First-principles data

At the HSE06 level, valence-band holes in ErFNaO$_{4}$P in C2/m (remark: The holes are so heavy that they may hop rather than move in bands, which the calculation assumes) shows a Seebeck coefficient at 300 K (doping 1e+18 per cm³) of 806 μV/K, a Seebeck coefficient at 300 K (doping 1e+19 per cm³) of 608 μV/K, a Seebeck coefficient at 300 K (doping 1e+20 per cm³) of 410 μV/K and a Seebeck coefficient at 300 K (doping 1e+21 per cm³) of 216 μV/K. According to r²SCAN, H$_{4}$MgNa$_{2}$ in I4/mmm has an energy of formation of -0.28 eV/atom. At the PET-OMat-S (machine-learned potential) level, C$_{2}$Cr$_{2}$N$_{3}$Ti$_{3}$ in I4mm shows a volume of 9.5 Å³/atom. At the r2SCAN+rVV10 level, Al$_{2}$Te$_{6}$Zn$_{3}$ in R3 shows an elastic constant (C11) of 67.0 GPa, an elastic constant (C12) of 26.3 GPa, an elastic constant (C13) of 18.5 GPa, an elastic constant (C33) of 91.0 GPa, an elastic constant (C44) of 18.7 GPa and an elastic constant (C14) of 0.1 GPa. At the r²SCAN level, Ga$_{4}$MgS$_{7}$ in Pmn2$_{1}$ shows a hole mass (along c) of 0.58 m_e, a hole mass (along a) of 6.7 m_e and a hole mass (along b) of 49 m_e. At the r2SCAN+rVV10 level, glassy As$_{14}$Se$_{86}$ (remark: a learned potential made the glass; this method failed its lab check; its conductivities tend to be low) shows a Allen-Feldman thermal conductivity (100 K) of 0.123 W/(m K), a Allen-Feldman thermal conductivity (150 K) of 0.129 W/(m K), a Allen-Feldman thermal conductivity (200 K) of 0.131 W/(m K), a Allen-Feldman thermal conductivity (250 K) of 0.133 W/(m K), a Allen-Feldman thermal conductivity (400 K) of 0.134 W/(m K) and a Allen-Feldman thermal conductivity (500 K) of 0.135 W/(m K). According to GW (G₀W₀@r2SCAN), tungsten(VI) oxide in Pm$\bar{3}$m has a theoretical least direct gap of 2.66 eV, a quasiparticle weight at valence top of 0.70, a quasiparticle weight at conduction bottom of 0.78, a theoretical band gap with spin-orbit coupling of 1.33 eV and a theoretical least direct gap with spin-orbit coupling of 2.40 eV. In experiments on WO3 (P21/c), the smallest direct gap is 3.5 eV (direct optical gap, photoelectrochemical). In experiments on WO3 (monoclinic, P21/c), the band gap is 2.8 eV. According to r²SCAN, HPaRu$_{3}$ in Pm$\bar{3}$m has an interband ε2 (0.5 eV) of 7.6, an interband ε2 (0.75 eV) of 56, an interband ε2 (1 eV) of 66, an interband ε2 (1.25 eV) of 36, an interband ε2 (1.5 eV) of 26 and an interband ε2 (2 eV) of 20. At the r2SCAN + spin-orbit coupling level, AsPRu in Pmn2$_{1}$ (remark: The undoped crystal's own electrons and holes change the coefficient by 10 μV/K or more up to 10¹⁸ per cm³ at 600 K and up to 10¹⁹ at 900 K, and the second set's often at heavier doping and lower temperature too. Those values hang on the gap, and on giving electrons and holes the same relaxation time. r2SCAN usually makes a gap too narrow. HSE06 gives these bands a gap of 0.98 eV) shows a undoped carriers of each sign (300 K) of 3.1e+14 per cm³, a undoped carriers of each sign (600 K) of 3.8e+17 per cm³ and a undoped carriers of each sign (900 K) of 6.5e+18 per cm³. According to r²SCAN, Cr$_{5}$NiRh$_{6}$ in Immm has a nearest neighbours (Cr–Rh) of 2.60 Å and a nearest neighbours (Ni–Rh) of 2.60 Å. According to HSE06, CuSb3(PO4)6 in R3 has a theoretical band gap of 2.98 eV. According to r²SCAN, Zr3AlSi5 in Cmcm has a net moment of 0.00 μB/atom. At the r²SCAN level, AsBaFeO in P4/nmm shows a colour CIELAB (L*) of 53, a colour CIELAB (a*) of 7, a colour CIELAB (b*) of -10 and a colour CIELAB (C*) of 13. According to r²SCAN, H$_{2}$O$_{6}$STh in Pnma has a strongest Raman line of 1033 cm-1, a strongest Raman line percent of area of 16, a strongest Raman line efficiency of 63 ×10⁻⁹ per cm per sr, a total Raman efficiency of 390 ×10⁻⁹ per cm per sr and a mean electronic permittivity of 2.83. According to r2SCAN+rVV10, GeTa$_{2}$Te$_{6}$ in P$\bar{1}$ has a volume of 29.1 Å³/atom. At the r2SCAN+rVV10 level, BiO$_{3}$Y in R3c shows an energy of formation of -2.59 eV/atom. According to r²SCAN, Nb$_{12}$O$_{33}$Se in C2 has a distance to the next valence band of 0.00 eV. According to HSE06, Ag2CuTaTe4 in P-42m has a theoretical smallest direct gap of 2.266 eV. At the HSE06 + spin-orbit coupling level, valence-band holes in CaO$_{8}$SnV$_{2}$ in C2/m shows a Seebeck coefficient at 600 K (doping 1e+18 per cm³) of 714 μV/K, a Seebeck coefficient at 600 K (doping 1e+19 per cm³) of 516 μV/K, a Seebeck coefficient at 600 K (doping 1e+20 per cm³) of 321 μV/K and a Seebeck coefficient at 600 K (doping 1e+21 per cm³) of 148 μV/K. According to r²SCAN, AsCrPd in P$\bar{6}$2m has a mean field temperature of 848 K, a Curie Weiss temperature of 848 K and a magnon bandwidth of 237 meV. According to HSE06 + spin-orbit coupling, CB electrons in AuCa$_{2}$N in Cmcm has a highest power factor over relaxation time (300 K) of 18 ×10¹⁰ W/(m K² s), a highest power factor over relaxation time (600 K) of 38 ×10¹⁰ W/(m K² s) and a highest power factor over relaxation time (900 K) of 45 ×10¹⁰ W/(m K² s). At the HSE06 level, FrRbSnO3 in C2/c shows a theoretical least direct gap of 3.48 eV, a theoretical band gap with spin-orbit coupling of 3.38 eV and a theoretical least direct gap with spin-orbit coupling of 3.42 eV. According to HSE06, interstitial Be in ZnBe3Se4 in P-43m has a transition level above valence band (-1/-2) of 3.10 eV and a transition level below conduction band (-1/-2) of 0.46 eV. According to r2SCAN+rVV10, C$_{14}$H$_{16}$Cl$_{2}$GaNP$_{2}$S$_{2}$ in P$\bar{1}$ has an energy above hull of 105 meV/atom, a cohesive energy of 4.66 eV/atom and a density of 1.65 g/cm³. According to r2SCAN+U and HSE06, KV(SO4)2 in C2/m has a highest polar longitudinal frequency of 1297 cm-1. According to vdW-DF3-opt2, α-carbon monoxide (under an applied pressure of 1 GPa) has a lowest optical phonon at the zone centre (negative if imaginary) of 51.22 cm⁻¹. According to r2SCAN+rVV10, the Ir(001)/rock salt-type SrO(001) interface (remark: this method failed a lab check: a work of adhesion's change between two substrates) has a work of separation of 1.27 J/m², a work of adhesion (at most twice the metal's surface energy) of 1.27 J/m² and a contact angle of 130 degrees. At the GGA-PBEsol level, Li$_{2}$Si$_{2}$SrZn$_{2}$ in R$\bar{3}$m shows an energy of formation of -0.38 eV/atom. According to r²SCAN, ScIrAl in P-62m has a mean Bader basin volume (Sc) of 10.6 Å³, a mean Bader basin volume (Ir) of 32.9 Å³ and a mean Bader basin volume (Al) of 7.7 Å³. At the r²SCAN level, ScGa(BO3)2 in R-3 shows an energy of formation of -2.81 eV/atom. At the r²SCAN level, C$_{2}$SbSnV$_{4}$ in P$\bar{6}$m2 shows a net moment of 0.01 μB/atom. At the r²SCAN level, AgCo$_{3}$La$_{6}$ in P2$_{1}$/m shows a nearest neighbours (La–Co) of 2.61 Å and a nearest neighbours (La–Ag) of 3.25 Å.